monoclinic Ti2GeWN6 (space group Pc, No. 7) was studied in r2SCAN meta-GGA, where its mass density equals 5.85 g/cm^3, its cohesive energy E_c equals 5.81 eV per atom and its DOS(E_F) equals 0.24 per eV per atom.
Within r2SCAN meta-GGA, tetragonal CuFe2O4 (copper iron oxide) (space group P4122, No. 91) is found to have a total magnetic moment per atom of 0.14 μB per atom. When CuFe2O4 (spinel, Fd-3m) is measured, the saturation moment per atom is 0.186 μB (from saturation magnetisation).